First-principles data

| compound | space group | method | result |
|---|---|---|---|
| Fe2 I6 Li1 | C2/c | r²SCAN | conventional cell volume (Z = 4) 1475 Å³ |
| AgLiHgSiSe4 | I-4 | r²SCAN | volume of the unit cell 398.4 Å³; number of formula units Z 2; volume per atom 24.90 Å³ |
| As3 K1 Rb1 | Fmmm | r2SCAN+rVV10 | volume of the unit cell 1309 Å³; number of atoms in the cell 40 |
| B2 Cd1 Mg1 O5 | Pc | r²SCAN | volume of the unit cell 185.6 Å³; number of atoms in the cell 18 |